DFT results

1. RbAlF4 [P4/mbm]: r²SCAN+rVV10 theoretical density 3.89 g/cm3, energy relative to competing phases -28 meV atom⁻¹, cohesive energy per atom 5.05 eV per atom
2. tetragonal Cs2 Cu1 F6 Pb1 [I4/mmm]: DFT-r2SCAN maximum magnetic moment on an individual atom 0.75 Bohr magnetons, magnetization 0.00 T, magnetic energy difference ΔE = E$_{other}$ − E$_{FM}$ (lowest-energy other order) -7.6 meV per magnetic atom